Simulation summary

With PBEsol, with the gap widened to HSE06's, we obtain for zinc blende gallium(III) phosphide an electronic permittivity with the gap widened to HSE06's of 9.3 and a static permittivity with the gap widened to HSE06's of 11.2.
Calculations on Bi2OS2 (P4/nmm, no. 129) with PBEsol, with the gap widened to HSE06's yield an electronic permittivity with the gap widened to HSE06's of 15.1 and a static permittivity with the gap widened to HSE06's of 95.4.